Calculated properties

r²SCAN+rVV10 predicts that Sn6Te5Se (C2/m) has an incompressibility of 48 GPa. r²SCAN gives Cs2S2O6 (caesium dithionate) (P63mc) a magnetization M of 0.0 μB per atom. r²SCAN+SOC predicts that electrons in Li3LaBi2 (P-3m1) (remark: The undoped crystal's own electrons and holes change the coefficient by 10 μV/K or more up to 10¹⁹ per cm³ at 300 K, up to 10²⁰ at 600 K and up to 10²⁰ at 900 K, and the second set's often at heavier doping and lower temperature too. Those values hang on the overlap, and on giving electrons and holes the same relaxation time. r2SCAN can close a real gap. HSE06 gives these bands no gap) has a S at carrier concentration 1e+18 cm⁻³ and T = 600 K of -18 μV/K, a S at carrier concentration 1e+19 cm⁻³ and T = 600 K of -36 μV/K, a S at carrier concentration 1e+20 cm⁻³ and T = 600 K of -134 μV/K and a S at carrier concentration 1e+21 cm⁻³ and T = 600 K of -86 μV/K. HSE06 gives Ba3SnNb2O9 (barium tin niobium oxide) (P-3m1) a calculated bandgap energy of 2.1 eV. r²SCAN+rVV10 with HSE06 band edges gives P63/mmc Tc(0001) on P213 RuSi(110) (remark: this method failed a lab check: a barrier's change between two metals on one substrate) an n-type Schottky barrier height of 0.44 eV and a p-type Schottky barrier height of 0.26 eV. r²SCAN+U gives Ta3W(PO4)6 (R3) a mean Bader atomic volume of tantalum of 8.9 Å³, a mean Bader atomic volume of tungsten of 13.4 Å³, a mean Bader atomic volume of phosphorus of 2.8 Å³ and a mean Bader atomic volume of oxygen of 16.4 Å³. r²SCAN gives Sr2GdCu2RuO8 (RuGd-1212) (P4/mbm) a Sr-projected mean phonon frequency of 118 cm^-1, a Gd-projected mean phonon frequency of 128 cm^-1, a Cu-projected mean phonon frequency of 230 cm^-1, a Ru-projected mean phonon frequency of 249 cm^-1 and an O-projected mean phonon frequency of 379 cm^-1. r²SCAN predicts that Zr3NiCu4 intermetallic (P4/mmm) has an enthalpy of formation of -0.2 eV per atom. r²SCAN+rVV10 predicts that a (110)-oriented defect chalcopyrite zinc gallium telluride surface (remark: may be polar) has an E_surf of 0.6 J/m^2. r²SCAN gives a (10-14)-oriented ordered Hf0.5Ti0.5N surface (R-3m) (outermost layer HfTiN2, subsurface HfTiN2) an outward displacement of the outermost N atoms relative to the slab centre of 0.05 Å, an outward displacement of the outermost Hf atoms relative to the slab centre of -0.06 Å and an outward displacement of the outermost Ti atoms relative to the slab centre of -0.17 Å. SevenNet-0 (machine-learned potential) gives LaAlIn2O6 (lanthanum aluminum indium oxide) (R-3) a lowest optical phonon frequency at Γ (imaginary shown as negative) of 105.4 cm^-1. r²SCAN gives NaB15 (I212121) a main component V_zz of the EFG tensor at Na of 1.10 ×10²¹ V/m², a sodium electric field gradient (EFG) asymmetry parameter of 0.52, a magnitude of e²qQ/h at the Na site of 2.78 MHz and a highest Na NQR frequency of 1.45 MHz. r²SCAN gives B82-Zr2Al (P63/mmc) a V/N of 21 A^3/atom. LDA gives Cu2PbS2Te (Imm2) a calculated bandgap energy of 0.0 eV. r²SCAN gives Rh3In3Ga intermetallic (R-3m) an ε′(633 nm) of -6.8 and a dielectric loss factor ε″ at 633 nm wavelength of 15. r²SCAN predicts that La2Mn3Cu9P7 (lanthanum manganese copper phosphide) (P-6) has an unscreened Drude plasma energy of 1.09 eV, a lowest bare plasma energy over all polarisations of 0.74 eV, an energy of the lowest-lying plasmon of 16.53 eV, a solar absorptance α_s (opaque) of 51 %, a visible light transmission (VLT) through a 10 nm film of 20 % and a hyperbolic bandwidth of 0.00 eV. r²SCAN predicts that ScBC (P63/mmc) has an enthalpy of formation of -0.7 eV per atom. r²SCAN+rVV10 gives a titanium dioxide (112) [I41/amd]/scheelite-type calcium tungstate (001) stack a work of interfacial separation of 1.60 J/m^2, a minimum interfacial distance of 2.15 Å and an interface dipole of 0.968 eV. r²SCAN+rVV10 predicts that C2H2N8O3Pb (C2/c) has a C11 of 103 GPa, a C12 of 27.8 GPa, a C13 of 50.0 GPa, a C22 of 55.3 GPa, a C23 of 23.2 GPa and a C33 of 121 GPa. r²SCAN gives TaNb6Mo2 intermetallic (C2/m) an interband part of Im ε(ω) at a photon energy of 3 eV of 20 and an interband part of Im ε(ω) at a photon energy of 5 eV of 20. the Boltzmann equation for a metal (on r²SCAN's electron-phonon coupling, with PBEsol's spin-orbit correction) gives Hf2SiAs3 (P-4m2) an electron mean free path λ at 300 K (r2SCAN, with any SOC correction) of 7.6 nm, a ρ_ph(300 K) of 33.85 uOhm cm, a ρ(300 K) for 8 nm × 8 nm wire (r2SCAN, SOC-corrected where applicable) of 46.6 uOhm cm, an electron Drude lifetime τ_D at T = 300 K from r2SCAN, with spin–orbit correction if any of 10.3 fs, a r2SCAN electrical resistivity anisotropy ratio (max/min, including any SOC correction) of 6.26 and a r2SCAN electron-phonon resistivity at 300 K in the lowest-resistivity direction, including any SOC correction of 24.37 uOhm cm. r²SCAN predicts that the (10-11) surface of MoAl5 intermetallic (R-3c) (outermost layer Al, subsurface Al and Mo and, on the other side, outermost layer Al, subsurface Al, Al and Mo) has an average surface formation energy of 1.68 J/m^2 and a mean tensile surface stress averaged over in-plane directions of 1.1 N/m. r²SCAN predicts that Y2Ir3Si (yttrium iridium silicide) (R-3m) has a mean Bader atomic volume of yttrium of 13.8 Å³, a mean Bader atomic volume of iridium of 21.4 Å³ and a mean Bader atomic volume of silicon of 12.4 Å³. HSE06 gives the (100) surface of K4Fe2O5 (potassium iron oxide) (P21/c) (outermost layer K, subsurface O, from the bulk band edges) a surface ionization potential (IP) of 4.2 eV. r²SCAN+rVV10 with HSE06 band edges gives Zn vacancy in Cd2ZnTe3 (Cc) (in the growth that favours it most) a formation energy for E_F in the middle of the band gap of 0.80 eV. PET-OMat-S (machine-learned potential) gives Ti6HfTa2In3 intermetallic (Cmmm) an enthalpy of formation of -0.1 eV per atom. r²SCAN+U gives FeMoF5 (iron molybdenum fluoride) (C2/c) a d ln M/d ln V of 0.04 and a bulk modulus −V(∂P/∂V) of 56.8 GPa. r²SCAN predicts that a (100) film of MoCo2Pt intermetallic (approximately 7 Å thick) has a D(E) averaged from about 0.2 eV below to about 0.2 eV above E_F of 0.843 states/eV per atom, a spin polarization near the Fermi level of -5.81 % and a maximum local spin moment of 1.964 μB. r²SCAN predicts that Ta2RuRh intermetallic (I4/mmm) has a main component V_zz of the EFG tensor at Ta of 1.86 ×10²¹ V/m², a tantalum electric field gradient (EFG) asymmetry parameter of 0.00, a magnitude of e²qQ/h at the Ta site of 143 MHz, a highest Ta NQR frequency of 30.5 MHz, a main component V_zz of the EFG tensor at Ru of 1.06 ×10²¹ V/m² and a ruthenium electric field gradient (EFG) asymmetry parameter of 0.00. r²SCAN predicts that BaLa2CuO5 (barium lanthanum copper oxide) (I4/mcm) has a convex hull distance ΔE_hull of 55 meV atom⁻¹, a cohesive energy E_c of 5.94 eV per atom and a crystal density of 6.74 g cm⁻³. r²SCAN predicts that Ti8Ta2Nb intermetallic (C2/m) has a magnetization of 0.091 T and a spin polarization at the Fermi level of 1 %. r²SCAN+D3(BJ) predicts that a sheet of In2S3 (Cm) (2 layers) has an energy of cleavage of 0.3 J/m^2.